{"formula": "Sc3Pd2Zn", "sg": "P4/mmm", "xc": "GGA-PBEsol", "unit cell volume (Z = 1) [Å³]": 105.5}
{"formula": "rhombohedral In2BAl2N5", "sg": "R3m", "xc": "PET-OMat-S (machine-learned potential)", "volume of the unit cell (hexagonal axes) [Å³]": 353.6, "number of formula units Z": 3}
{"formula": "NdPt2", "sg": "Fd-3m", "xc": "HSE06+D3", "cell volume V [Å³]": 442.6, "number of atoms in the cell": 24}
{"formula": "rhombohedral Pd6NiB", "sg": "R-3", "xc": "r2SCAN meta-GGA", "unit cell volume (hexagonal axes) [Å³]": 330.2, "number of formula units Z": 3}